First-principles data

| compound | symmetry | functional | mixing enthalpy with respect to F-43m InP and F-43m InSb [meV per atom] |
|---|---|---|---|
| In₄Sb₃P | No. 215 | SCAN | 38.15 |
| In₄SbP₃ | No. 215 | SCAN | 48.41 |